First-principles data

Task: estimate the DFT-PBEsol result for MgHgO2 (space group P63/mmc).
Answer: crystallographic density D_x 8.03 g/cm³

Task: estimate the DFT-r2SCAN result for NaMgCoH4 (space group I4mm).
Answer: total magnetic moment per atom 0.0 μB per atom

Task: estimate the evGW0 result for β-lithium gallate.
Answer: calculated band gap 6.5 eV
Experiment gives LiGaO2 (Pna21) a band gap of 5.2 eV.

Q: What does DFT-r2SCAN give for SrIr2P2 (space group P3_221)?
A: The crystallographic density D_x is 9.55 g/cm³, the E_hull (compound itself excluded from the hull) is -101 meV atom⁻¹ and the cohesive energy is 5.59 eV per atom.

Task: estimate the r2SCAN+rVV10 with independent particles and HSE06's gap result for beta-lithium orthotantalate.
Answer: high-frequency dielectric constant ε_∞ in the independent-particle approximation 3.66, V_d 43.7, variation of the optical absorption onset with polarisation 0.07 eV and absorption coefficient at 589 nm 0.00 per μm

Task: estimate the r2SCAN+rVV10 result for rubidium thiocyanate (RbSCN) (space group R3m).
Answer: atomic volume 24 Å³ per atom

Task: estimate the AM05 result for AuCu2In (space group P-3m1) (remark: doubtful).
Answer: mean density of states in a window of roughly ±0.2 eV centred on E_F 0.377 states/eV per atom and mean Fermi speed 7.482 10⁵ m/s

Task: estimate the DFT-r2SCAN result for CaFe2P4 (space group I4/mmm) (spin-restricted).
Answer: crystallographic density D_x 4.08 g/cm³, cohesive energy 4.11 eV per atom and DOS(E_F) 0.474 per eV per atom

Task: estimate the DFT-r2SCAN result for YCuGe2 (space group Cmcm) (wavelength: 633, thickness: 10).
Answer: minimum plasma energy over polarizations 2.58 eV, power reflection coefficient at 633 nm 60 %, localized surface plasmon resonance quality factor −ε_1/ε_2 at 633 nm 0.18, lightness L* 81, red–green coordinate a* 0.00 and yellowness (b*) 5

Q: What does DFT-r2SCAN give for V2O2(OH)3 (space group Cm)?
A: The crystallographic density D_x is 3.56 g/cm³ and the cohesive energy is 4.99 eV per atom.
As measured, V2O2(OH)3 (häggite, C2/m) has a density of 3.53 g/cm³ (from X-ray cell).

Task: estimate the DFT-r2SCAN result for Li2ZrBr6 (space group P-31c).
Answer: total magnetic moment per atom 0.0 μB per atom

Task: estimate the PET-MAD-S 1.6+D3(BJ) (machine-learned potential) result for an atomically thin sheet of WTeS (space group C2/m) (number of layers: 2).
Answer: cleavage energy 0.4 J/m^2

Task: estimate the r2SCAN+rVV10 result for CsBiZrS4 (space group Pmc2_1).
Answer: crystallographic density D_x 4.98 g/cm³, E_hull (compound itself excluded from the hull) -5 meV atom⁻¹ and cohesive energy 4.41 eV per atom

Q: What does DFT-r2SCAN give for CaYNi4 (space group F-43m)?
A: The total magnetic moment per atom is 0.1 μB per atom.

Task: estimate the DFT-r2SCAN result for Ca2ScSi2 (space group P4/mbm).
Answer: maximum local magnetic moment 0.18 Bohr magnetons, magnetization 0.00 T, absolute value of the spin polarization at E_F 0.0 % and lowest energy among non-FM spin configurations, referenced to FM -1 meV per magnetic atom

Task: estimate the optB86b-vdW result for indium oxyiodide (InOI) (space group Pmmn).
Answer: total magnetic moment per atom 0.0 μB per atom